TaTi2Si3C6 [P3m1]
functional: PET-OMat-S (machine-learned potential)
volume of the unit cell (12 atoms): 145.3 Å³
volume per atom: 12.11 Å³

BaMgBiF (barium magnesium bismuth fluoride) [P4/nmm]
functional: HSE06
volume of the conventional unit cell (8 atoms): 215.4 Å³
volume per atom: 26.93 Å³

CH8N4O4S [P-1]
functional: r2SCAN+D3(BJ)
unit cell volume (36 atoms): 307.2 Å³

TiPdPb intermetallic [F-43m]
functional: r2SCAN
volume of the unit cell: 247.1 Å³
number of formula units Z: 4

Ba2SrS3 (barium strontium sulfide) [Immm]
functional: PBEsol
cell volume (12 atoms): 360.4 Å³

Cd4SeS3 [P-43m]
functional: SCAN
volume of the unit cell: 207.4 Å³
number of formula units Z: 1

TiNbN2 (titanium niobium nitride) [I41/amd]
functional: PET-MAD-S 1.6 (machine-learned potential)
cell volume V: 162.4 Å³
number of atoms in the cell: 16

TiMo2NiGe8 (titanium molybdenum nickel germanide) [Pm]
functional: SevenNet-l3i5 (machine-learned potential)
conventional cell volume: 196.7 Å³
number of atoms in the cell: 12
volume per atom: 16.39 Å³

Ca5Sn2N6 (calcium tin nitride) [C2/m]
functional: r2SCAN
conventional cell volume (52 atoms): 860.6 Å³

PtPbAsO6 [P312]
functional: SG4
conventional cell volume: 114.6 Å³
number of formula units Z: 1
volume per atom: 12.73 Å³

Ba2CaSe3 (barium calcium selenide) [P-3m1]
functional: LDA
cell volume V: 184.8 Å³
number of formula units Z: 1
volume per atom: 30.80 Å³

wurtzite GeC [P63mc]
functional: PBEsol
cell volume V: 47.53 Å³
number of formula units Z: 2

BaCaMoWO8 [I-4]
functional: BLYP
unit cell volume: 384.4 Å³
number of formula units Z: 2
volume per atom: 16.02 Å³

Ag5Sn2 intermetallic [C2/c]
functional: r2SCAN
conventional cell volume: 542.1 Å³
number of atoms in the cell: 28

CuPt-ordered InGaAs2 [R3m]
functional: PET-MAD-S 1.6 (machine-learned potential)
unit cell volume (hexagonal axes): 307.9 Å³
number of formula units Z: 3

CsCl-type LiAg
functional: PBE
unit cell volume: 32.07 Å³
number of atoms in the cell: 2

BeHg2SSe2 [Cmc21]
functional: mBEEF
volume of the conventional unit cell (24 atoms): 560.7 Å³
volume per atom: 23.36 Å³

PtSbSe [Pmn21]
functional: r2SCAN
cell volume V (6 atoms): 135.7 Å³

Li2MgB2F2 [R3m]
functional: PBE
unit-cell volume (hexagonal axes): 207.1 Å³
number of atoms in the cell: 21

BiSbTe3 [P2/m]
functional: PBE+D3(BJ)
cell volume V: 326.5 Å³
number of atoms in the cell: 10

copper(II) sulfate (CuSO4) [P-1]
functional: r2SCAN
conventional cell volume: 153.1 Å³
number of formula units Z: 2

L10 iron palladium
functional: r2SCAN
volume of the unit cell: 27.40 Å³
number of atoms in the cell: 2

Hf3TiS5Se3 [P3m1]
functional: rVV10
cell volume V (12 atoms): 277.3 Å³

Cu2GaAlS4 [I-4]
functional: PBEsol
unit cell volume (16 atoms): 290.8 Å³
volume per atom: 18.18 Å³

Y2FeAlO6 [Fm-3m]
functional: PBE
cell volume V (Z = 4): 412.9 Å³

Ca2PdAu intermetallic [Fm-3m]
functional: SOGGA
unit-cell volume (Z = 4): 347.0 Å³
volume per atom: 21.69 Å³

Pb2C (lead carbide) [I-4m2]
functional: MS-B86bl
conventional cell volume: 302.2 Å³
number of atoms in the cell: 12

fluorite urania
functional: vdW-DF-cx
unit cell volume (Z = 4): 155.0 Å³

RbNaIn2Si2 [P4mm]
functional: r2SCAN
unit cell volume: 172.0 Å³
number of formula units Z: 1

Pt [Fm-3m]
functional: BLYP
cell volume V: 66.66 Å³
number of atoms in the cell: 4
volume per atom: 16.67 Å³

rock-salt ZrN [Fm-3m]
functional: r2SCAN
cell volume (8 atoms): 96.55 Å³

SrGa2O4 [P21/c]
functional: r2SCAN+rVV10
volume of the conventional unit cell: 792.4 Å³
number of atoms in the cell: 56